Computed values

Sc3Te2S2 [C2/m]; DFT-r2SCAN; Fermi-level density of states 0.30 per eV per atom
tetragonal BaMgPt$_{2}$Zn [I$\bar{4}$m2]; DFT-r2SCAN; Fermi-level density of states 0.33 per eV per atom
monoclinic Ni$_{3}$(P$_{2}$O$_{7}$)$_{2}$ [P2$_{1}$/c]; r2SCAN+U; Fermi-level density of states 0.057 per eV per atom
tetragonal La$_{2}$CoPtN [P4/mmm]; DFT-r2SCAN; Fermi-level density of states 0.33 per eV per atom